Calculated properties

Compound, Space group, Functional, Result
Al1 Au3 Pd12, "P4/mmm, no. 123", r2SCAN, main component Vzz of the EFG tensor at Al -0.43 ×10²¹ V/m²; asymmetry parameter of the electric field gradient at Al 0.00; magnitude of the Al quadrupole coupling constant 1.52 MHz; highest nuclear quadrupole resonance frequency of aluminum 0.457 MHz
Ca2 In3 Pt2, "C2/m, no. 12", r2SCAN, main component Vzz of the EFG tensor at Ca -2.77 ×10²¹ V/m²; asymmetry parameter of the electric field gradient at Ca 0.42; magnitude of the Ca quadrupole coupling constant 2.74 MHz; highest nuclear quadrupole resonance frequency of calcium 0.576 MHz
Cu1 Hf1 Rb1 Te3, "P21/m, no. 11", r2SCAN+rVV10, main component Vzz of the EFG tensor at Rb -2.33 ×10²¹ V/m²; asymmetry parameter of the electric field gradient at Rb 0.13; magnitude of the Rb quadrupole coupling constant 7.51 MHz; highest nuclear quadrupole resonance frequency of rubidium 3.76 MHz; main component Vzz of the EFG tensor at Cu 2.04 ×10²¹ V/m²; asymmetry parameter of the electric field gradient at Cu 0.00
C3H4CdIN3S, P21/c, r2SCAN+rVV10, main component Vzz of the EFG tensor at I 43.2 ×10²¹ V/m²; asymmetry parameter of the electric field gradient at I 0.06; magnitude of the I quadrupole coupling constant 718 MHz; highest nuclear quadrupole resonance frequency of iodine 215 MHz
Fe1 Ir9 W2, "P4/mmm, no. 123", r2SCAN, main component Vzz of the EFG tensor at Fe -0.54 ×10²¹ V/m²; asymmetry parameter of the electric field gradient at Fe 0.23
Ta4SnB3, P63/mmc, r2SCAN, main component Vzz of the EFG tensor at Sn -23.6 ×10²¹ V/m²; asymmetry parameter of the electric field gradient at Sn 0.00
Sc2Ir6P, Fm-3m, r2SCAN, main component Vzz of the EFG tensor at Sc 0.00 ×10²¹ V/m²; main component Vzz of the EFG tensor at P 0.00 ×10²¹ V/m²
Bi1 In2 Ti5, "I4/mmm, no. 139", r2SCAN, main component Vzz of the EFG tensor at In -11.7 ×10²¹ V/m²; asymmetry parameter of the electric field gradient at In 0.08; magnitude of the In quadrupole coupling constant 218 MHz; highest nuclear quadrupole resonance frequency of indium 36.2 MHz; main component Vzz of the EFG tensor at Bi 1.60 ×10²¹ V/m²; asymmetry parameter of the electric field gradient at Bi 0.30